Calculated properties

Formula & Space group & Theory & Density [g/cm³] & Energy above competing phases [meV/atom] \\
\hline
Nb2TiO5 & P-1, No. 2 & r²SCAN+U & 5.19 & 101 \\